Formula & Symmetry & System & Theory & Remark & Result \\
\hline
rhombohedral K8At5Br3 & R-3m, rhombohedral & self-trapped electron polaron & r2SCAN+rVV10 & no self-trapped carrier was found & trapping energy 0.00 eV \\
HZO & Cmmm, orthorhombic & small hole polaron & r2SCAN & - & trapping energy 0.34 eV; trap level above the valence band edge 1.58 eV; energy cost of the lattice distortion 1.24 eV; hopping barrier 0.30 eV \\
LiNbO3-type lithium tantalate & - & small hole polaron & r2SCAN & - & trapping energy 0.79 eV; trap level above the valence band edge 2.25 eV; energy cost of the lattice distortion 1.46 eV; hopping barrier 0.25 eV \\
rhombohedral Lu3ScO6 & R-3, rhombohedral & self-trapped electron polaron & r2SCAN & - & trapping energy 0.33 eV; level position below the CBM 1.55 eV; energy cost of the lattice distortion 1.22 eV \\
α-gallium oxide & - & small hole polaron & r2SCAN & - & trapping energy 0.56 eV; trap level above the valence band edge 1.81 eV; energy cost of the lattice distortion 1.25 eV \\
Ge(SeO3)2 & Pa-3 & self-trapped hole & r2SCAN & - & trapping energy 0.43 eV; trap level above the valence band edge 1.25 eV; energy cost of the lattice distortion 0.79 eV; hopping barrier 0.14 eV \\
tetragonal scheelite bismuth vanadate & - & self-trapped electron polaron & r2SCAN & - & trapping energy 0.42 eV; level position below the CBM 1.08 eV; energy cost of the lattice distortion 0.66 eV \\
orthorhombic barium magnesium fluoride & Cmc21, orthorhombic & small hole polaron & r2SCAN & - & trapping energy 1.96 eV; trap level above the valence band edge 4.96 eV; energy cost of the lattice distortion 3.00 eV \\
tetragonal tritin tetroxide & P42/mbc, tetragonal & small hole polaron & r2SCAN & - & trapping energy 0.19 eV; trap level above the valence band edge 0.86 eV; energy cost of the lattice distortion 0.67 eV \\
cubic In3GaP4 & P-43m, cubic & self-trapped electron polaron & r2SCAN & no self-trapped carrier was found & trapping energy 0.00 eV \\
monoclinic BaIn2O4 & P21/m, monoclinic & self-trapped electron polaron & r2SCAN & no self-trapped carrier was found & trapping energy 0.00 eV \\
orthorhombic RbAgSe4 & P212121, orthorhombic & self-trapped electron polaron & r2SCAN+rVV10 & - & trapping energy 0.23 eV; level position below the CBM 0.83 eV; energy cost of the lattice distortion 0.60 eV; hopping barrier 0.23 eV \\